First-principles data

Within DFT-r2SCAN, the YRuGa$_3$(111) surface (Pm$\bar{3}$m) (a half-occupied layer of Y termination above 3 Ga) is found to have a tensile surface stress averaged over directions of 2.5 N/m. Silicon-site gallium (GaSi) in CdSiSb$_2$ (I$\bar{4}$2d) (1 in every 8 substituted) was studied in DFT-PBEsol (remark: doubtful), where its substitution energy equals -0.32 eV. Within PBEsol+DMFT at 600 K, V3AsN (Cmcm) is found to have a magnetic ions' share of the states at the poorer edge of the gap by DMFT, taken as 0 if there is no gap or a wide band sets it of 0.00 %. HfPt$_2$Ag (P4/mmm) was studied in DFT-r2SCAN, where its electrons per atom (filled shells, Hf 5d) equals 2.9, its band centre from the Fermi level (filled shells, Hf 5d) equals -3.73 eV, its electrons per atom (filled shells, Pt 5d) equals 9.0, its band centre from the Fermi level (filled shells, Pt 5d) equals -3.65 eV, its electrons per atom (filled shells, Ag 4d) equals 9.8 and its band centre from the Fermi level (filled shells, Ag 4d) equals -5.17 eV.